First-principles data

1. niobium vanadium selenide Nb2VSe4 (C2/m): r²SCAN (remark: metallic, and in good metals electrons carry most of the heat) electronic thermal conductivity by Wiedemann Franz at 300 K (PBEsol) 2.8 W/(m K), bulk over shear modulus 1.53, longitudinal sound speed 4.93 km/s, transverse sound speed 2.91 km/s, mean sound speed 3.23 km/s, Debye temperature 354 K, minimum lattice thermal conductivity 0.81 W/(m K)
2. Y6PtS5 (C2/m): r²SCAN (remark: metallic, and in good metals electrons carry most of the heat) electronic thermal conductivity by Wiedemann Franz at 300 K 12 W/(m K), bulk over shear modulus 1.61, longitudinal sound speed 5.25 km/s, transverse sound speed 3.06 km/s, mean sound speed 3.39 km/s, Debye temperature 361 K, minimum lattice thermal conductivity 0.81 W/(m K)
3. Ni3C (R-3c), at 300 K: r²SCAN (remark: metallic, and in good metals electrons carry most of the heat; the lattice part leaves out scattering by electrons, so may be too high) electronic thermal conductivity by Wiedemann Franz at 300 K 26 W/(m K), lattice thermal conductivity 6.6 W/(m K), isotopically pure lattice thermal conductivity 6.8 W/(m K), lattice thermal conductivity in 100 nm grains 5.5 W/(m K), lattice thermal diffusivity 1.9 mm²/s, isochoric heat capacity 3.53 MJ/(m³ K), heat capacity weighted anharmonic linewidth percent of frequency 1.2
4. cobalt nickel silicide Co7NiSi16 (Fm-3m): r²SCAN (remark: metallic, and in good metals electrons carry most of the heat) electronic thermal conductivity by Wiedemann Franz at 300 K 79 W/(m K), bulk over shear modulus 2.41, longitudinal sound speed 7.75 km/s, transverse sound speed 4.00 km/s, mean sound speed 4.48 km/s, Debye temperature 574 K, minimum lattice thermal conductivity 1.6 W/(m K)
5. Ca-Zn compound CaZn2 (Imma): r²SCAN (remark: metallic, and in good metals electrons carry most of the heat) electronic thermal conductivity by Wiedemann Franz at 300 K 34 W/(m K), bulk over shear modulus 1.86, longitudinal sound speed 4.34 km/s, transverse sound speed 2.43 km/s, mean sound speed 2.70 km/s, Debye temperature 293 K, minimum lattice thermal conductivity 0.68 W/(m K)
6. Ca-Ni-Zn compound Ca2Ni2Zn3 (C2/m): r²SCAN (remark: metallic, and in good metals electrons carry most of the heat) electronic thermal conductivity by Wiedemann Franz at 300 K 41 W/(m K), bulk over shear modulus 2.06, longitudinal sound speed 4.57 km/s, transverse sound speed 2.48 km/s, mean sound speed 2.77 km/s, Debye temperature 315 K, minimum lattice thermal conductivity 0.77 W/(m K)
7. chromium vanadium telluride Cr2VTe4 (C2/m): r²SCAN (remark: metallic, and in good metals electrons carry most of the heat) electronic thermal conductivity by Wiedemann Franz at 300 K (PBEsol) 4.9 W/(m K), bulk over shear modulus 1.62, longitudinal sound speed 3.89 km/s, transverse sound speed 2.26 km/s, mean sound speed 2.51 km/s, Debye temperature 255 K, minimum lattice thermal conductivity 0.55 W/(m K)
8. Ru2LaPN (Cmcm): r²SCAN (remark: metallic, and in good metals electrons carry most of the heat) electronic thermal conductivity by Wiedemann Franz at 300 K 11 W/(m K), bulk over shear modulus 2.78, longitudinal sound speed 5.92 km/s, transverse sound speed 2.92 km/s, mean sound speed 3.28 km/s, Debye temperature 394 K, minimum lattice thermal conductivity 1.1 W/(m K)
9. erbium rhodium antimonide Er4Rh7Sb6 (Im-3m): r²SCAN (remark: metallic, and in good metals electrons carry most of the heat) electronic thermal conductivity by Wiedemann Franz at 300 K 9.0 W/(m K), bulk over shear modulus 2.22, longitudinal sound speed 4.51 km/s, transverse sound speed 2.39 km/s, mean sound speed 2.67 km/s, Debye temperature 296 K, minimum lattice thermal conductivity 0.72 W/(m K)
10. Ti-Nb-Zn compound Ti3NbZn2 (P4/mmm): r²SCAN (remark: metallic, and in good metals electrons carry most of the heat) electronic thermal conductivity by Wiedemann Franz at 300 K (PBEsol) 15 W/(m K), bulk over shear modulus 2.57, longitudinal sound speed 5.20 km/s, transverse sound speed 2.63 km/s, mean sound speed 2.95 km/s, Debye temperature 347 K, minimum lattice thermal conductivity 0.91 W/(m K)
11. MgAu2Al (P63/mmc): r²SCAN (remark: metallic, and in good metals electrons carry most of the heat) electronic thermal conductivity by Wiedemann Franz at 300 K 130 W/(m K), bulk over shear modulus 2.29, longitudinal sound speed 4.14 km/s, transverse sound speed 2.18 km/s, mean sound speed 2.43 km/s, Debye temperature 277 K, minimum lattice thermal conductivity 0.69 W/(m K)
12. Sr4ZnAl (P4/mmm): r²SCAN (remark: metallic, and in good metals electrons carry most of the heat) electronic thermal conductivity by Wiedemann Franz at 300 K 17 W/(m K), bulk over shear modulus 1.43, longitudinal sound speed 3.42 km/s, transverse sound speed 2.05 km/s, mean sound speed 2.27 km/s, Debye temperature 201 K, minimum lattice thermal conductivity 0.37 W/(m K)